NaAg2CuCl6 in P1 was studied in r²SCAN+U, where its nearest neighbours (Cu–Cl) equals 2.27 Å, its nearest neighbours (Ag–Cl) equals 2.46 Å and its nearest neighbours (Na–Cl) equals 2.70 Å.

Within DFT (r2SCAN), HfZr3Bi2As2 in P3m1 is found to have a nearest neighbours (Hf–As) of 2.66 Å, a nearest neighbours (Zr–As) of 2.68 Å, a nearest neighbours (Hf–Bi) of 3.01 Å and a nearest neighbours (Zr–Bi) of 3.03 Å.

Within DFT (r2SCAN), Ti4Pd2Zn5 in P2/m is found to have a nearest neighbours (Zn–Zn) of 2.54 Å, a nearest neighbours (Pd–Zn) of 2.58 Å and a nearest neighbours (Ti–Pd) of 2.69 Å.

Within r²SCAN+rVV10, Cs2AmCl8 in C2/m is found to have a nearest neighbours (Cl–Cl) of 2.04 Å, a nearest neighbours (Am–Cl) of 2.56 Å and a nearest neighbours (Cs–Cl) of 3.52 Å.

Within r²SCAN+rVV10, Bi$_{3}$AsS$_{3}$ in No. 11 is found to have a nearest neighbours (Bi–S) of 2.57 Å and a nearest neighbours (Bi–As) of 2.86 Å.

Sr4SnBiO in Cmcm was studied in r²SCAN+rVV10, where its nearest neighbours (Sr–O) equals 2.51 Å, its nearest neighbours (Sr–Bi) equals 3.39 Å and its nearest neighbours (Sr–Sn) equals 3.40 Å.

Ca$_{2}$PdGa$_{2}$ in No. 12 was studied in DFT (r2SCAN), where its nearest neighbours (Ga–Ga) equals 2.54 Å, its nearest neighbours (Pd–Ga) equals 2.56 Å, its nearest neighbours (Ca–Pd) equals 3.07 Å and its nearest neighbours (Ca–Ga) equals 3.09 Å.

Within r²SCAN+rVV10, Ni$_{3}$Au$_{3}$Te$_{8}$ in No. 166 is found to have a nearest neighbours (Ni–Te) of 2.59 Å and a nearest neighbours (Au–Te) of 2.66 Å.

ZrSb in P63/mmc was studied in r²SCAN+rVV10, where its nearest neighbours (Zr–Sb) equals 2.86 Å.

PbInTiBr6 in P1 was studied in r²SCAN+U+rVV10, where its nearest neighbours (Ti–Br) equals 2.54 Å, its nearest neighbours (Pb–Br) equals 2.93 Å and its nearest neighbours (In–Br) equals 3.20 Å.

KLiPuCl5 in C2/c was studied in r²SCAN+U, where its nearest neighbours (Li–Cl) equals 2.36 Å, its nearest neighbours (Pu–Cl) equals 2.72 Å and its nearest neighbours (K–Cl) equals 3.13 Å.

CaScRh2 in P4/mmm was studied in DFT (r2SCAN), where its nearest neighbours (Sc–Rh) equals 2.75 Å and its nearest neighbours (Ca–Rh) equals 2.99 Å.

Within r²SCAN+U+rVV10, ungemachite (K$_{3}$Na$_{8}$Fe(NO$_{3}$)$_{2}$(SO$_{4}$)$_{6}$·6H$_{2}$O) is found to have a nearest neighbours (H–O) of 0.98 Å, a nearest neighbours (N–O) of 1.25 Å, a nearest neighbours (S–O) of 1.47 Å, a nearest neighbours (Fe–O) of 2.00 Å, a nearest neighbours (Na–O) of 2.30 Å and a nearest neighbours (K–O) of 2.79 Å.

Within DFT (r2SCAN), NiRh$_{6}$Ir$_{5}$ in No. 65 is found to have a nearest neighbours (Ir–Ir) of 2.66 Å, a nearest neighbours (Ni–Rh) of 2.66 Å, a nearest neighbours (Rh–Rh) of 2.67 Å and a nearest neighbours (Rh–Ir) of 2.68 Å.

triclinic C13H8BrClFNO in P-1, No. 2 was studied in r²SCAN+rVV10, where its nearest neighbours (C–Cl) equals 1.74 Å and its nearest neighbours (C–Br) equals 1.89 Å.

Nb$_{2}$V in No. 139 was studied in DFT (r2SCAN), where its nearest neighbours (Nb–V) equals 2.77 Å.

Hf$_{2}$NiCu$_{3}$ in No. 99 was studied in DFT (r2SCAN), where its nearest neighbours (Hf–Cu) equals 2.61 Å, its nearest neighbours (Cu–Cu) equals 2.62 Å, its nearest neighbours (Ni–Cu) equals 2.65 Å and its nearest neighbours (Hf–Ni) equals 2.66 Å.

Within DFT (r2SCAN), Li$_{5}$BiO$_{5}$ in No. 12 is found to have a nearest neighbours (Li–O) of 1.92 Å and a nearest neighbours (Bi–O) of 2.07 Å.

Within DFT (r2SCAN), Y$_{8}$PSe$_{3}$S$_{4}$ in No. 166 is found to have a nearest neighbours (Y–S) of 2.73 Å, a nearest neighbours (Y–P) of 2.76 Å and a nearest neighbours (Y–Se) of 2.90 Å.

cubic CoSe2 in Pa-3 was studied in DFT (r2SCAN), where its nearest neighbours (Se–Se) equals 2.43 Å and its nearest neighbours (Co–Se) equals 2.45 Å.

Within r²SCAN+rVV10, Cs$_{2}$GeSe$_{2}$S in No. 12 is found to have a nearest neighbours (Ge–Se) of 2.29 Å, a nearest neighbours (Ge–S) of 2.31 Å and a nearest neighbours (Cs–Se) of 3.50 Å.

Within DFT (r2SCAN), ZrPd$_{6}$Pt$_{5}$ in No. 71 is found to have a nearest neighbours (Pt–Pt) of 2.74 Å, a nearest neighbours (Pd–Pd) of 2.77 Å, a nearest neighbours (Pd–Pt) of 2.78 Å and a nearest neighbours (Zr–Pd) of 2.78 Å.

NH$_{4}$B$_{11}$O$_{16}$(OH)$_{2}$ in No. 15 was studied in r²SCAN+rVV10, where its nearest neighbours (H–O) equals 0.98 Å, its nearest neighbours (N–H) equals 1.02 Å and its nearest neighbours (B–O) equals 1.34 Å.

Within DFT (r2SCAN), Sr$_{2}$AuGa$_{3}$ in No. 187 is found to have a nearest neighbours (Au–Ga) of 2.54 Å, a nearest neighbours (Ga–Ga) of 2.54 Å and a nearest neighbours (Sr–Ga) of 3.39 Å.

Ca$_{2}$PtAs$_{2}$ in No. 12 was studied in DFT (r2SCAN), where its nearest neighbours (Pt–As) equals 2.46 Å and its nearest neighbours (Ca–As) equals 2.92 Å.

Within r²SCAN+rVV10, Ba$_{11}$InAs$_{9}$ in No. 45 is found to have a nearest neighbours (As–As) of 2.49 Å, a nearest neighbours (In–As) of 2.77 Å and a nearest neighbours (Ba–As) of 3.13 Å.

TmCuAs$_{2}$ in No. 129 was studied in DFT (r2SCAN), where its nearest neighbours (Cu–As) equals 2.49 Å, its nearest neighbours (As–As) equals 2.72 Å and its nearest neighbours (Tm–As) equals 2.90 Å.

V$_{5}$Rh$_{6}$Ga in No. 71 was studied in DFT (r2SCAN), where its nearest neighbours (V–Rh) equals 2.50 Å, its nearest neighbours (Rh–Ga) equals 2.54 Å and its nearest neighbours (V–V) equals 2.63 Å.

Within DFT (r2SCAN), CaAg$_{3}$Pd$_{4}$O$_{12}$ in No. 204 is found to have a nearest neighbours (Pd–O) of 2.03 Å, a nearest neighbours (Ag–O) of 2.04 Å and a nearest neighbours (Ca–O) of 2.64 Å.

Y$_{3}$Ni$_{2}$Sn$_{7}$ in No. 65 was studied in DFT (r2SCAN), where its nearest neighbours (Ni–Sn) equals 2.44 Å and its nearest neighbours (Y–Sn) equals 3.20 Å.

Within DFT (r2SCAN), SrBi$_{2}$Al$_{2}$O$_{7}$ in No. 155 is found to have a nearest neighbours (Al–O) of 1.74 Å, a nearest neighbours (Bi–O) of 2.07 Å and a nearest neighbours (Sr–O) of 2.58 Å.

RuRhAlGe in No. 216 was studied in DFT (r2SCAN), where its nearest neighbours (Rh–Al) equals 2.59 Å, its nearest neighbours (Ru–Al) equals 2.59 Å and its nearest neighbours (Ru–Ge) equals 2.59 Å.